crystal & functional & result \\
\hline
Li3NbO4(110) deposited on LaYO3(100) & r²SCAN+rVV10 with HSE06 band edges & hole barrier from Li3NbO4 into LaYO3 -1.03 eV; electron barrier from LaYO3 into Li3NbO4 -1.90 eV \\
Cmcm Ta3N5(110) on I4/mmm BaO2(001) & r²SCAN+rVV10 with HSE06 band edges & hole barrier from Ta3N5 into BaO2 0.56 eV; electron barrier from BaO2 into Ta3N5 -1.06 eV \\